DFT results

## B2 TiCo
r²SCAN+DMFT at 600 K with a fixed double counting results
daylight transmittance of a metal's 10 nm film by DMFT: 15 %
paramagnet's gap in DMFT's optics: 0.0 eV
reflectance at 5000 nm by DMFT: 94 %
solar absorptance of a flat surface by DMFT: 42.8 %
lab value: band gap = 0 eV (a metal, no gap)

## ErFe₄B (space group P6/mmm)
r²SCAN+DMFT at 600 K with a fixed double counting results
remark: 4f levels left out
daylight transmittance of a metal's 10 nm film by DMFT: 22 %
paramagnet's gap in DMFT's optics: 0.0 eV
weight of the conductivity under 0.5 eV by DMFT, as a share of the bands': 86 %
absorption coefficient at 5000 nm by DMFT: 29.4 per μm
reflectance at 5000 nm by DMFT: 84 %
solar absorptance of a flat surface by DMFT: 36 %